α-titanium(III) oxide by DFT-LDA -> isotropic shear modulus 92.4 GPa, isotropic Young's modulus 247 GPa, isotropic Poisson's ratio 0.336, elastic constant C11 376 GPa, elastic constant C12 201 GPa, elastic constant C13 188 GPa; vs expt.: shear modulus 94.51 GPa (α-Al2O3 type, 296 K, Hill average of single-crystal constants, ultrasonic pulse), Poisson's ratio 0.303 (α-Al2O3 type, 300 K, Hill average of single-crystal constants, ultrasonic pulse)
galena (lead sulfide) by BEEF-vdW -> isotropic shear modulus 29.2 GPa, isotropic Young's modulus 73.3 GPa, isotropic Poisson's ratio 0.257, elastic constant C11 118 GPa, elastic constant C12 16.4 GPa, elastic constant C13 16.4 GPa; vs expt.: shear modulus 32.6 GPa (galena), Young's modulus 83.3 GPa (galena), Poisson's ratio 0.28 (rock salt, ultrasonic sound velocity), C11 127 GPa (rock salt, 300 K), C12 29.8 GPa (cubic)
Mn2BaP2 (space group I4/mmm, tetragonal) by RPBE -> isotropic shear modulus 33.8 GPa, isotropic Young's modulus 82.3 GPa, isotropic Poisson's ratio 0.217, elastic constant C11 113 GPa, elastic constant C12 12.8 GPa, elastic constant C13 26.1 GPa
geikielite (magnesium titanate) by optB88-vdW -> isotropic shear modulus 88.9 GPa, isotropic Young's modulus 227 GPa, isotropic Poisson's ratio 0.276, elastic constant C11 324 GPa, elastic constant C12 136 GPa, elastic constant C13 87.7 GPa
CeAl2 (space group Fd-3m) by BLYP -> isotropic shear modulus 36.9 GPa, isotropic Young's modulus 91.1 GPa, isotropic Poisson's ratio 0.234, elastic constant C11 111 GPa, elastic constant C12 30.1 GPa, elastic constant C13 30.1 GPa; vs expt.: Poisson's ratio 0.168
InTi2C MAX phase by r2SCAN+rVV10 -> isotropic shear modulus 109 GPa, isotropic Young's modulus 260 GPa, isotropic Poisson's ratio 0.195, elastic constant C11 312 GPa, elastic constant C12 72.5 GPa, elastic constant C13 60.3 GPa
zinc-blende CdTe (space group F-43m) by r2SCANh -> isotropic shear modulus 14.8 GPa, isotropic Young's modulus 39.6 GPa, isotropic Poisson's ratio 0.338, elastic constant C11 52.5 GPa, elastic constant C12 34.8 GPa, elastic constant C13 34.8 GPa; vs expt.: shear modulus 13.9 GPa (polycrystal), Young's modulus 37 GPa (zincblende), Poisson's ratio 0.41 (zincblende), C11 53.8 GPa (293 K), C12 36.8 GPa (cubic, single crystal)
barium chromate (BaCrO4) (space group Pnma, orthorhombic) by r2SCAN+D3 -> isotropic shear modulus 15.7 GPa, isotropic Young's modulus 43.1 GPa, isotropic Poisson's ratio 0.375, elastic constant C11 96.2 GPa, elastic constant C12 51.5 GPa, elastic constant C13 39.4 GPa